DFT results

1. trigonal VDyCsBr6 (space group P312, #149): HSE06 (remark: 4f levels left out) calculated least direct gap 4.21 eV
2. monoclinic Au3BiO6 (space group C2/m, #12): HSE06 calculated least direct gap 1.83 eV, calculated band gap with spin-orbit coupling 1.37 eV, calculated least direct gap with spin-orbit coupling 1.87 eV
3. CaMo5O8 (space group P21/c): HSE06 calculated least direct gap 0.75 eV, density 6.78 g/cm³
4. EuBr2·H2O (space group Pnma): HSE06 calculated least direct gap 3.47 eV
5. triclinic SrMo2O11Se2 (space group P-1, #2): HSE06 calculated least direct gap 3.76 eV, calculated band gap with spin-orbit coupling 3.68 eV
6. RbKMnO4 (space group Pnma): HSE06 calculated least direct gap 1.86 eV
7. orthorhombic LiNaTe (space group Pnma, #62): HSE06 calculated least direct gap 3.18 eV
8. cubic Mn3B7O13Br (space group F-43c, #219): HSE06 calculated least direct gap 5.49 eV
9. PaPuO4 (space group R-3m): HSE06 calculated least direct gap 2.04 eV
10. cubic Pb2Ag3Si3P6 (space group I-43m, #217): HSE06 calculated least direct gap 1.03 eV
11. monoclinic KLiMnCO7P (space group P21, #4): HSE06 calculated least direct gap 3.70 eV
12. rhombohedral ZnK2Rb2Sb2 (space group R-3m, #166): r2SCAN+rVV10 calculated least direct gap 1.20 eV, calculated band gap with spin-orbit coupling 1.04 eV
13. monoclinic IrCd2Li3O6 (space group C2/m, #12): HSE06 calculated least direct gap 0.77 eV
14. Rb2Ni(CO3)2 (space group R-3m): HSE06 calculated least direct gap 4.77 eV
15. cubic PtCs2 (space group Pn-3m, #224): HSE06 calculated least direct gap 0.71 eV, calculated band gap with spin-orbit coupling 0.74 eV
16. monoclinic BiAcRb2Se4 (space group P2/m, #10): HSE06 calculated least direct gap 2.52 eV, calculated band gap with spin-orbit coupling 1.86 eV, calculated least direct gap with spin-orbit coupling 2.03 eV